DFT results

BEEF-vdW gives beta-SrCN2 (R-3m) a cell volume V (hexagonal axes) of 213.6 Å³ and a number of atoms in the cell of 12.
r2SCAN+rVV10 gives lithium calcium germanate (Li$_{2}$CaGeO$_{4}$) (#121) a unit cell volume (16 atoms) of 170.7 Å³.
DFT (LDA) gives ordered Ga$_{0.5}$In$_{0.5}$P$_{0.5}$Sb$_{0.5}$ (#12) a cell volume (8 atoms) of 168.1 Å³ and a volume per atom of 21.02 Å³.
TM gives YScAl$_{2}$N$_{4}$ (#99) a volume of the conventional unit cell of 88.24 Å³ and a number of formula units Z of 1.
DFT (r2SCAN) predicts that GaAlPSb (#156) has a volume of the conventional unit cell of 98.90 Å³ and a number of formula units Z of 1.
SevenNet-l3i5 (machine-learned potential) gives U$_{2}$N$_{2}$ICl (#99) a unit cell volume of 138.7 Å³, a number of formula units Z of 1 and a volume per atom of 23.12 Å³.
r2SCAN+rVV10 gives potassium trichlorocadmate (KCdCl$_{3}$) (#148) a volume of the conventional unit cell (hexagonal axes, 30 atoms) of 849.0 Å³.
DFT (PBEsol) predicts that TlLiMg$_{3}$O$_{4}$ (#8) has a unit cell volume of 226.4 Å³, a number of formula units Z of 2 and a volume per atom of 12.58 Å³.
hybrid DFT (HSE06) gives TiZrW2N4 (Amm2) a cell volume of 165.5 Å³ and a number of atoms in the cell of 16.
hybrid DFT (HSE06) predicts that orthorhombic trichromium dicarbide has a cell volume V of 168.0 Å³, a number of atoms in the cell of 20 and a volume per atom of 8.401 Å³.
DFT (PBE) predicts that Li4TlSe (Cmcm) has a unit cell volume of 453.1 Å³, a number of formula units Z of 4 and a volume per atom of 18.88 Å³.
PBE+U predicts that SrHoMn$_{2}$O$_{6}$ (#31) has a cell volume V (Z = 2) of 231.8 Å³.
DFT (LDA) predicts that RbGaP (#12) has a conventional cell volume of 286.3 Å³ and a number of atoms in the cell of 12.
PET-MAD-S 1.6 (machine-learned potential) gives ScAlPAs (#31) a unit cell volume of 182.8 Å³ and a number of formula units Z of 2.
MEAM (force field) predicts that CrNi4 (I4/m) has a unit cell volume (Z = 2) of 110.8 Å³.
PBE+U gives ordered NiW$_{0.5}$Mo$_{0.5}$O$_{4}$ (#12) a unit cell volume of 613.9 Å³ and a number of atoms in the cell of 48.